We ran r2SCAN meta-GGA on Br₂LuNdO₂ (No. 129) and found that its density is 6.58 g/cm³ and its energy above competing phases is 30 meV/atom.